Calculated properties

Calculations on PuNiPb2O8 [Cmmm, #65] with r²SCAN+U yield a formation energy of -1.54 eV/atom. With r²SCAN+rVV10, we obtain for BiBaTlTeO6 [P4/nmm, #129] a volume of 15.2 Å³/atom. Calculations on MgPt3B [R-3m] with r²SCAN yield a field gradient Vzz (Mg) of 1.68 ×10²¹ V/m², a field gradient's asymmetry (Mg) of 0.00, a quadrupole coupling size (Mg) of 8.07 MHz, a highest NQR line (Mg) of 2.42 MHz and a field gradient's asymmetry (B) of 0.00. Calculations on Cu3PdSr2As4 [P-4m2, #115] with r²SCAN yield a reflectance (450 nm) of 32 %, a reflectance (550 nm) of 28 %, a reflectance (633 nm) of 49 % and a reflectance (650 nm) of 51 %. Calculations on a V_Se⁰ center in Zn3SSeTe [Imm2, #44] (30-atom cell) with GGA-PBEsol yield a mean outward shift of the defect site's first shell of neighbours of -0.214 Å and a largest shift of a host atom of 0.771 Å. Calculations on perovskite SrGeO3 with B3LYP yield an isotropic shear modulus of 125 GPa, an isotropic Young's modulus of 303 GPa, an isotropic Poisson's ratio of 0.216, an elastic constant C11 of 299 GPa, an elastic constant C12 of 118 GPa and an elastic constant C13 of 118 GPa. With r²SCAN, we obtain for ScRhIrGa [Pmmm] an absorption of a small sphere in water (400 to 700 nm) of 13 μm²/μm³ and an absorption of a small sphere in water (700 to 1350 nm) of 4.5 μm²/μm³. Calculations on a N_S center in ordered AgGaSe1.5S0.5 [C2, #5] with HSE yield a transition level above valence band (0/-1) of 0.35 eV and a transition level below conduction band (0/-1) of 1.29 eV. With r²SCAN with the coupling to phonons, we obtain for Y2Ge [Cmcm, #63] (spin-orbit: if heavy) a Sommerfeld coefficient γ in r2SCAN, with any correction for spin-orbit coupling of 2.01 mJ/(mol K²). With r²SCAN+SOC, we obtain for Ti2Nb3N5 [C2/m] (remark: doubtful: it includes the strain energy of another functional's geometry) a formation energy of -1.46 eV/atom. With r²SCAN, we obtain for In3Rh2Mg2 [C2/m, #12] an interband ε2 (3 eV) of 12 and an interband ε2 (5 eV) of 6.4. With r²SCAN, we obtain for Sr3Ca2Cu [Immm] a volume of 44.3 Å³/atom. Calculations on Ru3Sc3Ge2Si [P-62m, #189] with GGA-PBEsol yield a formation energy of -0.93 eV/atom. With r²SCAN, we obtain for a (-111)-oriented surface of WGa7Si8O28 [P1, #1] (remark: may be polar) a surface energy of 1.10 J/m2. With r²SCAN+rVV10, we obtain for SnCaSe2 [R-3m, #166] a shear modulus of 32 GPa and a Young's modulus of 79 GPa. With r²SCAN+rVV10 shifted to the HSE06 gap, we obtain for C8H6BrN [P-1, #2] a refractive index at long wavelengths of 1.82, an electronic permittivity of 3.31, a refractive index at 589 nm of 1.88, a birefringence at long wavelengths of 0.508, a birefringence at 589 nm of 0.577 and a Abbe number of 20. With r²SCAN, we obtain for ScPtF7 [P21/c, #14] a volume of 12.4 Å³/atom. With r²SCAN, we obtain for Sr6CoC2N7 [P21212, #18] (at 300 K) a median speed (heat carriers along the best direction) of 1.6 km/s. With r²SCAN, we obtain for a (011)-oriented surface of CuNaSi [Pnma, #62] a surface energy of 0.68 J/m2. Calculations on a (110)-oriented surface of Ga2Sc [Cmmm, #65] (Ga termination above Sc and, on the other side, Ga termination above Ga and Sc) with r²SCAN yield a mean surface energy of 1.36 J/m² and a mean tensile surface stress averaged over directions of 1.6 N/m. With r²SCAN, we obtain for Ir5RuNb2 [Pbam, #55] a resistivity times mean free path along worst axis of 12.5 ×10⁻¹⁶ Ω m². With GGA-PBEsol, we obtain for a (001)-oriented surface of ordered Si0.5Ge0.5 [C2/m, #12] (6.7 Å film, hydrogen-capped) (remark: doubtful: the cell's symmetry or starting geometry may have kept it from a lower structure) a distance between the film's outermost nuclei other than H of 5.336 Å. Calculations on Co3CrO8 [C2/m] with r²SCAN+U+rVV10 yield a bulk over shear modulus of 1.99, a longitudinal sound speed of 5.22 km/s, a transverse sound speed of 2.86 km/s, a mean sound speed of 3.19 km/s, a Debye temperature of 440 K and a minimum lattice thermal conductivity of 1.3 W/(m K). With r²SCAN, we obtain for Rh5Hf6Mg [Immm, #71] a mean Bader charge (Mg) of 1.50 e, a mean Bader charge (Hf) of 1.44 e and a mean Bader charge (Rh) of -2.02 e. With HSE, we obtain for Mn migration by the interstitial mechanism in BN [F-43m] (zinc-blende, charge 0, unpaired electrons: 1) (remark: If the spin changes on the way, to 3 unpaired electrons, the barrier in r2SCAN could be as low as 1.60 eV; If the spin changes on the way, to 3 unpaired electrons, the barrier in HSE06 could be as low as 1.38 eV) a migration barrier (in all three dimensions) of 1.82 eV. With r²SCAN-L, we obtain for PtIrW2 [Pmm2, #25] (1 + 1 superlattice) a density of states within about 0.4 eV of the Fermi level of 0.541 states/eV per atom. With r²SCAN, we obtain for Ni3AlSi2 [P-3m1] a resistivity times mean free path along worst axis of 12.5 ×10⁻¹⁶ Ω m². Calculations on Li2Cd3Br8 [C2/m] with r²SCAN+rVV10 yield a mean Bader basin volume (Li) of 4.0 Å³, a mean Bader basin volume (Cd) of 16.9 Å³ and a mean Bader basin volume (Br) of 37.0 Å³. With a dielectric-dependent hybrid with spin–orbit coupling, we obtain for β-Al1.5Ga0.5O3/β-Al0.5Ga1.5O3 on β-Al1.5Ga0.5O3(−201) an electron barrier from the first layer into the second of -0.958 eV, a computed first layer's gap of 7.043 eV and a computed second layer's gap of 5.748 eV. Calculations on BiAgCa [P63mc, #186] with r²SCAN+rVV10 yield a rms displacement along one axis at 0 K (Ca) of 0.056 Å, a rms displacement along one axis at 0 K (Ag) of 0.047 Å and a rms displacement along one axis at 0 K (Bi) of 0.035 Å. Calculations on Al7Ta6 [R-3m, #166] with r²SCAN yield a permittivity at 633 nm (ε1) of 1.5 and a permittivity at 633 nm (ε2) of 26. Calculations on YbLiSb [Pnma, #62] with r²SCAN yield a states at the Fermi level of 0.26 per eV per atom.